r2SCAN run on bismuth orthoniobate (BiNbO4) in No. 36 finished: magnetic moment per formula unit = 0.00 μB
r2SCAN run on Ni3Pt in Pnma finished: net moment m per formula unit = 2.65 Bohr magnetons
r2SCAN run on Cs2Zn3S4 in No. 72 finished: magnetic moment per formula unit = 0.00 μB
r2SCAN run on Ti15VN16 in No. 229 finished: total spin moment = 0.00 μB/formula unit
vdW-DF2 run on Cs2VF4 in I4/mmm (remark: not the ground state) finished: net magnetic moment = 3.00 μB per formula unit
r2SCAN+U run on NiNpSn2O8 in Cmmm finished: total spin moment = 0.00 μB per formula unit
LDA+U run on nickel(II) metaphosphate (NiP2O6) in No. 162 (remark: not the ground state) finished: magnetic moment = 2.00 μB per formula unit
HSE06+D3 run on stannite-type Cu2CdSnTe4 finished: magnetic moment = 0.00 μB per formula unit
PBEsol run on CrAu3 in No. 221 finished: total spin moment = 4.48 μB per formula unit
r2SCAN run on Tm3Os in No. 62 (remark: 4f moments left out) finished: net moment = 0.00 μB/formula unit
r2SCAN run on TlCaHfF7 in Cmcm finished: total magnetic moment per formula unit = 0.00 μB
r2SCAN run on YbNi2P2 in No. 139 finished: total spin moment = 0.00 μB per formula unit
r2SCAN run on Li2In3Si2Sb in No. 44 finished: net magnetic moment = 0.00 μB per formula unit
r2SCAN run on Ce2CoCu3Si4 in No. 134 finished: net magnetic moment = 0.02 μB per formula unit
r2SCAN run on durangite (NaAl(AsO4)F) finished: magnetic moment per formula unit = 0.00 μB
r2SCAN+U run on Ca2LaTi2O7 in No. 139 finished: total magnetic moment = 0.00 μB per formula unit
LDA run on Pd5Mn in No. 65 finished: magnetic moment = 4.87 μB per formula unit
HSE12s run on LiMnPt2Sn2 in No. 115 (remark: another spin order may be lower) finished: total magnetic moment = 4.54 μB per formula unit
SCAN run on hexagonal yttrium manganate in No. 185 finished: total spin moment = 1.33 μB/formula unit
r2SCAN+rVV10 run on RaBi2Mo4O16 in No. 15 finished: net magnetic moment = 0.00 μB per formula unit
r2SCAN run on Dy2OS2 in No. 14 (remark: 4f moments left out) finished: magnetic moment = 0.00 μB per formula unit
PBE run on Fe3CoNi2 in No. 12 (remark: another spin order may be lower) finished: magnetic moment = 10.55 μB/formula unit
HSE06 run on gadolinium(III) hydride (GdH3) in No. 194 (remark: other calculations of this phase find no net moment) finished: magnetic moment = 7.0 μB/formula unit
r2SCAN+rVV10 run on tetragonal TiSnO3 in No. 99 finished: net magnetic moment = 0.00 μB/formula unit